Calculated properties

| formula | space group | method | result |
|---|---|---|---|
| Co6P4Sc | P-6m2 | r²SCAN | energy above the convex hull 22 meV atom⁻¹; cohesive energy Ec 4.89 eV atom⁻¹; density of states at the Fermi energy 0.07 per eV per atom; band-structure Sommerfeld coefficient γ_band 1.8 mJ/(mol K²); crystallographic density Dx 6.99 g/cc |
| Fe3N2 | R-3c | PBEsol+DMFT | linear specific heat coefficient γ 29.835 mJ/(mol K²) |